First-principles data

Formula, Symmetry, Method, Result
FeNbF6, P-1, r2SCAN+U, volume of the unit cell 113.9 Å³; number of formula units Z 1
CsAuSn15Te15, P1, DFT (r2SCAN), volume of the unit cell (Z = 1) 1072 Å³; volume per atom 33.51 Å³